With r2SCAN+rVV10 with HSE06 band edges, we obtain for cubic SrSe(100) on top of tetragonal Cu$_2$ZnSiTe$_4$(001) a valence offset (film less substrate) of -1.03 eV and a conduction offset (film less substrate) of 1.04 eV. With r2SCAN+U, we obtain for LaMnF$_6$ in P2$_1$/m (remark: the magnetic order is undecided) a largest atomic moment of 3.26 μB, a magnetisation of 0.43 T and a lead of parallel spins over the best other order of 0.0 meV per magnetic atom. Calculations on the (110) surface of Ruddlesden-Popper Sr2TiO4 in I4/mmm (ending in half a plane of O over Sr2TiO2, from the bulk band edges) with r2SCAN yield a surface ionization energy of 5.80 eV. With HSE06 + SOC, we obtain for AlP/In0.375Al0.625P on GaAs(110) an electron barrier from the first layer into the second of 0.236 eV, a hole barrier from the first layer into the second of -0.093 eV, a calculated first layer's gap of 2.049 eV and a calculated second layer's gap of 2.192 eV. Calculations on LaY$_5$Al$_3$ in P$\bar{6}$2m with r2SCAN yield a bulk modulus of 53 GPa. With r2SCAN, we obtain for Mg$_3$AgBi in P2$_1$/m a resistivity times mean free path along worst axis of 25.4 ×10⁻¹⁶ Ω m². Calculations on YbCmO4 in R-3m with r2SCAN yield a mean Bader charge (Yb) of 2.22 e, a mean Bader charge (Cm) of 2.39 e and a mean Bader charge (O) of -1.15 e. With r2SCAN+rVV10, we obtain for MnGe2Se4 in P-1 a barrier to sliding of 3.78 meV/Å² and a barrier to sliding, at the harder gap if there are two of 3.78 meV/Å². With r2SCAN+rVV10, we obtain for Ra$_2$CuO$_2$Br in R$\bar{3}$m a field gradient Vzz (Ra) of 30.6 ×10²¹ V/m², a field gradient's asymmetry (Ra) of 0.00, a field gradient Vzz (Cu) of -10.5 ×10²¹ V/m², a field gradient's asymmetry (Cu) of 0.00, a quadrupole coupling size (Cu) of 56.0 MHz and a highest NQR line (Cu) of 28.0 MHz. Calculations on Ba$_8$AuO$_2$ in C2/m with r2SCAN+rVV10 yield an energy of formation of -1.15 eV/atom. Calculations on GdFe$_2$Ge$_2$ in I4/mmm with r2SCAN yield a states at the Fermi level of 0.34 per eV per atom. Calculations on TlMnCrO6 in C2 with r2SCAN+U yield a sizes of spin moments (with spin-orbit coupling, Mn) of 2.58 μB, a sizes of spin moments (with spin-orbit coupling, Cr) of 1.20 μB and a net spin moment (with spin-orbit coupling) of 4.00 μB per formula unit. Calculations on Sr2CoTaO6 in Fm-3m with r2SCAN+U yield an electron Frohlich coupling of 2.06, an electron polaron binding of 149 meV, a hole Frohlich coupling of 4.23 and a hole polaron binding of 316 meV. Calculations on a Hf atom occupying a Mg lattice site (HfMg) in ordered Mg$_{0.125}$Zn$_{0.875}$Se in F$\bar{4}$3m with the study of a defect in HSE06 (with r2SCAN's lattice and size correction) yield a defect's deepest level by HSE06, from the nearer band edge of 0.75 eV. With r2SCAN, we obtain for europium in Im$\bar{3}$m (remark: in its own antiferromagnetic order) a net moment of 0.00 μB/atom. Calculations on MgNiP$_4$O$_{12}$ in C2/c with HSE06 yield a calculated band gap of 6.10 eV.